Computed values

tetragonal Mn$_{8}$Sn in I4/mmm | HSE | unit cell volume (18 atoms) 203.4 Å³ | volume per atom 11.30 Å³
RbMgAs in P4/nmm | r²SCAN | unit cell volume (Z = 2) 172.1 Å³
ε-titanium monoxide | HSE12 | unit cell volume (6 atoms) 60.19 Å³
Cd3Pt4Zn in I4/mmm | PET-OMAD-S (machine-learned potential) | unit cell volume 256.3 Å³ | number of formula units Z 2
monoclinic AgHf$_{2}$BO$_{6}$ in P2$_{1}$/c | r²SCAN | unit cell volume 934.4 Å³ | number of formula units Z 8
tetragonal Ga$_{2}$AlP$_{3}$ in I-4m2 | GGA-PBEsol | unit cell volume (Z = 2) 242.6 Å³
orthorhombic WOTe$_{7}$Cl$_{5}$ in Pcca | r2SCAN+rVV10 | unit cell volume (56 atoms) 1652 Å³ | volume per atom 29.50 Å³
monoclinic Tl$_{2}$CuAsO$_{4}$ in P2$_{1}$ | r2SCAN+U | unit cell volume (Z = 2) 275.4 Å³
BaY2S3 in C2/m | GGA-PBEsol | unit cell volume 278.7 Å³ | number of atoms in the cell 12
CuFeS4 in P2/m | r²SCAN | unit cell volume 89.46 Å³ | number of atoms in the cell 6
orthorhombic IrNi$_{5}$Au$_{2}$ in Immm | SevenNet-l3i5 (machine-learned potential) | unit cell volume (Z = 2) 210.4 Å³
tetragonal Ag$_{8}$Pb in I4/mmm | GGA-PBEsol | unit cell volume (18 atoms) 319.9 Å³
cubic palladium in Fm-3m | GGA-PBE | unit cell volume (4 atoms) 61.95 Å³ | volume per atom 15.49 Å³
monoclinic AlGaN$_{2}$ in Cm | GGA-PBEsol (remark: doubtful: it relaxed to a cell whose proportions differ from the given one's by over 8%) | unit cell volume (16 atoms) 174.6 Å³ | volume per atom 10.91 Å³
trigonal TiNbC in P3m1 | r²SCAN | unit cell volume (Z = 1) 40.62 Å³
Cs2SiF6 in Fm-3m | SevenNet-l3i5 (machine-learned potential) | unit cell volume (36 atoms) 745.9 Å³ | volume per atom 20.72 Å³